First-principles data

- Pr2Co3OsGe4 (space group P-4m2): r2SCAN unit cell volume 172.8 Å³, number of formula units Z 1, volume per atom 17.28 Å³
- Sc<sub>2</sub>HfGeO<sub>7</sub> (space group No. 36): PBE conventional cell volume (Z = 4) 534.3 Å³